DFT results

PdMn [P4/mmm] by HSE06 (remark: doubtful: it relaxed to a cell whose proportions differ from the given one's by over 8%) -> unit-cell volume 30.95 Å³, number of formula units Z 1
LaAgO2 [R-3m] by r2SCAN -> unit-cell volume (hexagonal axes, Z = 3) 233.3 Å³, volume per atom 19.44 Å³
Ga5P2As3 [R3m] by r2SCAN -> volume of the unit cell (hexagonal axes) 651.6 Å³, number of formula units Z 3
LaZnGe [P4/nmm] by r2SCAN -> unit-cell volume (Z = 2) 145.6 Å³
MgPdO3 [P63/mmc] by MACE-MPA-0 (machine-learned potential) -> cell volume V (10 atoms) 164.2 Å³
MgZr3N [Pm-3m] by r2SCAN -> cell volume V (5 atoms) 92.25 Å³
Sc3Zn7Ga2 [C2/m] by PBEsol -> unit cell volume (24 atoms) 386.4 Å³
Li4IrCu [I422] by r2SCAN -> volume of the conventional unit cell 186.4 Å³, number of formula units Z 2
Cu6Sn [R-3m] by SG4 -> cell volume V (hexagonal axes, 21 atoms) 269.9 Å³
Tl2OsBr6 [Fm-3m] by MACE-MPA-0 (machine-learned potential) -> conventional cell volume 1199 Å³, number of formula units Z 4
NbWAl6 [P4/mmm] by LDA -> unit cell volume (Z = 1) 119.8 Å³
YAl3N4 [Pm-3m] by PBEsol -> cell volume 82.44 Å³, number of formula units Z 1, volume per atom 10.31 Å³